Simulation summary

C4H7ClN2Na2O4S [Imma], holes
functional: r²SCAN+SOC
thermoelectric power (TEP) at 900 K with doping of 1e+18 per cubic centimetre: 732 uV/K
thermoelectric power (TEP) at 900 K with doping of 1e+19 per cubic centimetre: 533 uV/K
thermoelectric power (TEP) at 900 K with doping of 1e+20 per cubic centimetre: 334 uV/K
thermoelectric power (TEP) at 900 K with doping of 1e+21 per cubic centimetre: 131 uV/K

Al2GeTe [I-42d], hole transport
functional: r²SCAN+SOC
thermoelectric power (TEP) at 900 K with doping of 1e+18 per cubic centimetre: 660 uV/K
thermoelectric power (TEP) at 900 K with doping of 1e+19 per cubic centimetre: 468 uV/K
thermoelectric power (TEP) at 900 K with doping of 1e+20 per cubic centimetre: 280 uV/K
thermoelectric power (TEP) at 900 K with doping of 1e+21 per cubic centimetre: 122 uV/K

In2MoO6 [P42/mnm], electrons
functional: HSE06+SOC
thermoelectric power (TEP) at 900 K with doping of 1e+18 per cubic centimetre: -609 uV/K
thermoelectric power (TEP) at 900 K with doping of 1e+19 per cubic centimetre: -412 uV/K
thermoelectric power (TEP) at 900 K with doping of 1e+20 per cubic centimetre: -223 uV/K
thermoelectric power (TEP) at 900 K with doping of 1e+21 per cubic centimetre: -86 uV/K

KLi6BiO6 [R-3m], hole transport
functional: r²SCAN+SOC
thermoelectric power (TEP) at 900 K with doping of 1e+18 per cubic centimetre: 841 uV/K
thermoelectric power (TEP) at 900 K with doping of 1e+19 per cubic centimetre: 643 uV/K
thermoelectric power (TEP) at 900 K with doping of 1e+20 per cubic centimetre: 444 uV/K
thermoelectric power (TEP) at 900 K with doping of 1e+21 per cubic centimetre: 246 uV/K

Bi3W2SbO12 [P1], holes
functional: r²SCAN+SOC
thermoelectric power (TEP) at 900 K with doping of 1e+18 per cubic centimetre: 743 uV/K
thermoelectric power (TEP) at 900 K with doping of 1e+19 per cubic centimetre: 545 uV/K
thermoelectric power (TEP) at 900 K with doping of 1e+20 per cubic centimetre: 346 uV/K
thermoelectric power (TEP) at 900 K with doping of 1e+21 per cubic centimetre: 141 uV/K

Ga2Te3 [I41md], hole transport
functional: r²SCAN+SOC
remark: The undoped crystal's own electrons and holes change the coefficient by 10 μV/K or more up to 10¹⁸ per cm³ at 900 K, and the second set's often at heavier doping and lower temperature too. Those values hang on the gap, and on giving electrons and holes the same relaxation time. r2SCAN usually makes a gap too narrow. HSE06 gives these bands a gap of 1.41 eV
thermoelectric power (TEP) at 900 K with doping of 1e+18 per cubic centimetre: 560 uV/K
thermoelectric power (TEP) at 900 K with doping of 1e+19 per cubic centimetre: 402 uV/K
thermoelectric power (TEP) at 900 K with doping of 1e+20 per cubic centimetre: 226 uV/K
thermoelectric power (TEP) at 900 K with doping of 1e+21 per cubic centimetre: 93 uV/K

CaAl2SiO6 [Cc], hole transport
functional: r²SCAN+SOC
remark: The holes are so heavy that they may hop rather than move in bands, which the calculation assumes
thermoelectric power (TEP) at 900 K with doping of 1e+18 per cubic centimetre: 877 uV/K
thermoelectric power (TEP) at 900 K with doping of 1e+19 per cubic centimetre: 679 uV/K
thermoelectric power (TEP) at 900 K with doping of 1e+20 per cubic centimetre: 480 uV/K
thermoelectric power (TEP) at 900 K with doping of 1e+21 per cubic centimetre: 281 uV/K

NaC3H2O3N3·H2O [P-1], holes
functional: r²SCAN+SOC
remark: The holes are so heavy that they may hop rather than move in bands, which the calculation assumes
thermoelectric power (TEP) at 900 K with doping of 1e+18 per cubic centimetre: 869 uV/K
thermoelectric power (TEP) at 900 K with doping of 1e+19 per cubic centimetre: 671 uV/K
thermoelectric power (TEP) at 900 K with doping of 1e+20 per cubic centimetre: 472 uV/K
thermoelectric power (TEP) at 900 K with doping of 1e+21 per cubic centimetre: 274 uV/K

Li8PtO6 [R-3], hole transport
functional: HSE06+SOC
remark: The holes are so heavy that they may hop rather than move in bands, which the calculation assumes
thermoelectric power (TEP) at 900 K with doping of 1e+18 per cubic centimetre: 832 uV/K
thermoelectric power (TEP) at 900 K with doping of 1e+19 per cubic centimetre: 634 uV/K
thermoelectric power (TEP) at 900 K with doping of 1e+20 per cubic centimetre: 435 uV/K
thermoelectric power (TEP) at 900 K with doping of 1e+21 per cubic centimetre: 233 uV/K

YZnPO [R-3m], hole transport
functional: r²SCAN+SOC
thermoelectric power (TEP) at 900 K with doping of 1e+18 per cubic centimetre: 642 uV/K
thermoelectric power (TEP) at 900 K with doping of 1e+19 per cubic centimetre: 444 uV/K
thermoelectric power (TEP) at 900 K with doping of 1e+20 per cubic centimetre: 247 uV/K
thermoelectric power (TEP) at 900 K with doping of 1e+21 per cubic centimetre: 68 uV/K

Be2GeSiP4 [I-4], hole transport
functional: HSE06+SOC
thermoelectric power (TEP) at 900 K with doping of 1e+18 per cubic centimetre: 679 uV/K
thermoelectric power (TEP) at 900 K with doping of 1e+19 per cubic centimetre: 481 uV/K
thermoelectric power (TEP) at 900 K with doping of 1e+20 per cubic centimetre: 287 uV/K
thermoelectric power (TEP) at 900 K with doping of 1e+21 per cubic centimetre: 116 uV/K

ZnGaAlTe3Se [P1], holes
functional: r²SCAN+SOC
thermoelectric power (TEP) at 900 K with doping of 1e+18 per cubic centimetre: 653 uV/K
thermoelectric power (TEP) at 900 K with doping of 1e+19 per cubic centimetre: 456 uV/K
thermoelectric power (TEP) at 900 K with doping of 1e+20 per cubic centimetre: 271 uV/K
thermoelectric power (TEP) at 900 K with doping of 1e+21 per cubic centimetre: 123 uV/K

CuPt-ordered InGaP2 [R3m], mobile electrons
functional: HSE06+SOC
thermoelectric power (TEP) at 900 K with doping of 1e+18 per cubic centimetre: -399 uV/K
thermoelectric power (TEP) at 900 K with doping of 1e+19 per cubic centimetre: -219 uV/K
thermoelectric power (TEP) at 900 K with doping of 1e+20 per cubic centimetre: -135 uV/K

olivine-type CaMgGeO4, mobile electrons
functional: r²SCAN+SOC
thermoelectric power (TEP) at 900 K with doping of 1e+18 per cubic centimetre: -532 uV/K
thermoelectric power (TEP) at 900 K with doping of 1e+19 per cubic centimetre: -335 uV/K
thermoelectric power (TEP) at 900 K with doping of 1e+20 per cubic centimetre: -154 uV/K

tetragonal SrHfO3 [I4/mcm], holes
functional: r²SCAN+SOC
thermoelectric power (TEP) at 900 K with doping of 1e+18 per cubic centimetre: 883 uV/K
thermoelectric power (TEP) at 900 K with doping of 1e+19 per cubic centimetre: 685 uV/K
thermoelectric power (TEP) at 900 K with doping of 1e+20 per cubic centimetre: 487 uV/K
thermoelectric power (TEP) at 900 K with doping of 1e+21 per cubic centimetre: 292 uV/K

Ba2MgB2S6 [C2/m], hole transport
functional: HSE06+SOC
thermoelectric power (TEP) at 900 K with doping of 1e+18 per cubic centimetre: 696 uV/K
thermoelectric power (TEP) at 900 K with doping of 1e+19 per cubic centimetre: 497 uV/K
thermoelectric power (TEP) at 900 K with doping of 1e+20 per cubic centimetre: 300 uV/K
thermoelectric power (TEP) at 900 K with doping of 1e+21 per cubic centimetre: 116 uV/K